formula	symmetry	functional	remark	result
Nb4BAs3	P63/mmc	DFT (PBEsol)	-	unit cell volume 253.4 Å³; number of formula units Z 2
Cs4Na2Ir2O9	Fmmm	DFT (r2SCAN)	-	volume of the unit cell (68 atoms) 1371 Å³; volume per atom 20.16 Å³
MgNiIn4Al4F30	P-1	r2SCAN+rVV10	-	volume of the unit cell (40 atoms) 469.2 Å³
TiVSi4	Amm2	PET-OMat-S (machine-learned potential)	-	unit cell volume (Z = 2) 164.8 Å³
sulphur	C222_1	DFT (LDA)	-	conventional cell volume 175.4 Å³; number of atoms in the cell 8
Sc6O5	C2/m	OFR2	-	unit cell volume (22 atoms) 263.4 Å³; volume per atom 11.97 Å³
Ti2TaNbRu4	P4/mmm	DFT (PBEsol)	-	unit cell volume 118.6 Å³; number of formula units Z 1
ZnVCl4	P2/m	r2SCAN+U+rVV10	-	cell volume 127.6 Å³; number of formula units Z 1
Mg3Cd3Se5Te	P3m1	MACE-MPA-0 (machine-learned potential)	-	volume of the unit cell 356.9 Å³; number of formula units Z 1
DyWO4Cl	C2/m	DFT (r2SCAN)	-	unit-cell volume 485.0 Å³; number of formula units Z 4
Cu2Al3	I4/mmm	DFT (PBEsol)	-	cell volume (Z = 2) 137.9 Å³
WMoSi3C5	R3m	SG4	-	cell volume (hexagonal axes, 30 atoms) 336.0 Å³; volume per atom 11.20 Å³
thorium nitride chloride	P4/nmm	vdW-DF-cx	-	cell volume V (6 atoms) 113.8 Å³
In3GaN4	R3m	DFT (PBEsol)	-	volume of the conventional unit cell (hexagonal axes) 347.0 Å³; number of formula units Z 3
FePd2Ag	P4/mmm	MACE-MPA-0 (machine-learned potential)	-	volume of the conventional unit cell (Z = 1) 61.32 Å³; volume per atom 15.33 Å³
Ag3Sn5	Cm	hybrid DFT (HSE06)	-	unit-cell volume (16 atoms) 385.8 Å³
TiCoCu2Al8	P422	DFT (PBEsol)	-	unit cell volume (12 atoms) 179.9 Å³
Fe2NiTe3	R-3c	DFT (r2SCAN)	-	unit cell volume (hexagonal axes) 628.9 Å³; number of formula units Z 6
SrIn2SbP	P6_3mc	DFT (PBE)	-	conventional cell volume 310.1 Å³; number of atoms in the cell 10
NbPt2Se6	C2/m	PBE+D3(BJ)	-	unit cell volume 382.2 Å³; number of atoms in the cell 18
Cs2SrCdBi2	P-4m2	HSE12	-	conventional cell volume (6 atoms) 263.3 Å³; volume per atom 43.89 Å³
Sn3As2Se3Te3	C2/m	DFT (r2SCAN)	-	unit cell volume 614.7 Å³; number of atoms in the cell 22
V2Ag3Au5	Amm2	DFT (PBEsol)	doubtful	unit-cell volume 323.3 Å³; number of atoms in the cell 20
LiBa2AlO4	I-4	r2SCAN+U	-	cell volume V 241.0 Å³; number of atoms in the cell 16
Sn5Si	Imm2	DFT (r2SCAN)	-	conventional cell volume (Z = 2) 389.5 Å³
SmNi2As2	P4/nmm	DFT (r2SCAN)	-	unit cell volume 162.1 Å³; number of atoms in the cell 10
Heusler ZrNi2Al	-	optB88-vdW	-	cell volume V (Z = 4) 229.1 Å³; volume per atom 14.32 Å³
SrPd2SiSb	I4mm	r2SCAN+SOC	-	unit cell volume (10 atoms) 209.2 Å³
As2Sb2SeTe5	Cm	DFT (LDA)	-	volume of the conventional unit cell 564.3 Å³; number of atoms in the cell 20
NaBiF2Cl2	P4mm	SevenNet-l3i5 (machine-learned potential)	-	unit cell volume 107.8 Å³; number of formula units Z 1
HfVO4	I4_1md	DFT (PBE)	-	unit cell volume 273.8 Å³; number of formula units Z 4
V3Mn5Si16	P2_1/m	DFT (r2SCAN)	-	cell volume (Z = 2) 563.5 Å³